Computed values

Al31C16SbSe8S8 [P1] by r²SCANh → unit-cell volume (64 atoms) 1020 Å³
TaV2Ru [F-43m] by DFT (PBEsol) → unit-cell volume 225.9 Å³, number of formula units Z 4, volume per atom 14.12 Å³
cubic antiperovskite Mg₃NSb by DFT (LDA) → unit-cell volume (Z = 1) 78.93 Å³, volume per atom 15.79 Å³
ordered Hf₁.₅Zr₀.₅Ni₂GaBi [#5] by hybrid DFT (HSE06) → unit-cell volume (24 atoms) 436.1 Å³